| formula | symmetry | functional | volume of the conventional unit cell [Å³] | number of formula units Z |
|---|---|---|---|---|
| CaAl2Se2Te2 | Cccm | HSE06 | 810.2 | 4 |
| MnCrAl₂ | Fm3̄m | MACE-MPA-0 (machine-learned potential) | 218.7 | 4 |